formula, space group, system, theory, remark, result
tetragonal V2FeIr9, P4/mmm, -, r2SCAN, -, V-site V_zz 0.23 ×10²¹ V/m²; (V_xx − V_yy)/V_zz at the V site 0.23; size of the V NMR quadrupolar coupling C_Q 0.284 MHz; frequency of the uppermost V NQR line 0.060 MHz; Fe-site V_zz -0.69 ×10²¹ V/m²
RuIrCuSi, F-43m, -, HSE06, -, calculated E_gap 0.0 eV
K2MgZr2Se6, C2/m, -, r²SCAN+rVV10, -, m_e* (DOS) 2.0 m0; effective conduction band density of states (300 K) 7.4e+19 per cm³; energy difference between the first and second conduction bands 0.15 eV; hole effective mass m_p* 0.63 m0; hole density-of-states effective mass 1.6 m0; valence-band effective DOS at room temperature 5.1e+19 per cm³
film of Fm-3m calcium sulfide (100) on Pnma antimony selenide (100), -, -, r²SCAN+rVV10, -, work of separation (WoS) 0.32 J m-2; minimum atom–atom distance between film and substrate 2.96 Å; interface dipole barrier -0.20 eV
F in an interstitial site at the interface between NiSi(212) and the Si(001) substrate, -, 1.69×10¹⁴ per cm², r2SCAN, another sort of site lies lower; a lone dopant may differ; an idealized interface; this method failed its lab check, change in the conduction-band Schottky barrier with dopant segregation (doped − undoped) 0.11 eV
"film of Fm-3m titanium nitride (100) on Fm-3m barium fluoride (111), coincidence cell 3", -, -, r²SCAN+rVV10, -, minimum atom–atom distance between film and substrate 2.04 Å; interface dipole barrier 1.30 eV
tetragonal Zr4Bi2Sb, I-42d, -, r2SCAN, -, DOS at E_F 0.63 per eV per atom
Ag2Au2Al, Cmc21, -, r2SCAN, -, "ħω_p 6.10 eV; v_F,rms 9.35 ×10⁵ m/s; ρλ 13.0 ×10⁻¹⁶ Ω m²; lowest Drude plasma frequency 5.58 eV; largest principal plasma frequency 6.58 eV; resistivity × MFP along the best axis 11.9 ×10⁻¹⁶ Ω m²"
Li3YSb2, P-3m1, -, PBEsol, -, calculated E_gap 0.0 eV
rhombohedral Sb2Te2S, R-3m, S on the Sb site, HSE06, -, trap level E_t − E_v (-/0) 0.00 eV; trap depth E_c − E_t (-/0) 0.46 eV
LaRhGa4Ge2, P4/mmm, -, r2SCAN, -, volumetric mass density 7.25 g/cc; E_hull (compound itself excluded from the hull) 23 meV/atom; density of states at the Fermi level 0.29 per eV per atom
K2NiF4-type Ca2SiO4, I4/mmm, "(001) surface, O termination above Ca", r2SCAN, -, surface energy 0.9 J m-2